Formula, Symmetry, Theory, Field gradient Vzz (Pd) [×10²¹ V/m²], Field gradient's asymmetry (Pd), Quadrupole coupling size (Pd) [MHz], Highest NQR line (Pd) [MHz], Field gradient Vzz (Sc) [×10²¹ V/m²], Field gradient's asymmetry (Sc)
AcPdScTe3, P2_1/m, r2SCAN+rVV10, 1.20, 0.02, 19.1, 5.74, -1.03, 0.51